compound  space group  case  theory  luminescence band width at 300 K for capture of an electron by the defect with charge 0 [eV]
GeAsSe  Pnna, #52  As-site vacancy (V_{As})  HSE06 hybrid DFT  0.35
ordered Zr0.75Ti0.25O2  I-42m, #121  O-site N (N_{O}), atomic position 8i: 0.22, 0.22, 0.41  r2SCAN with HSE06 band edges  0.68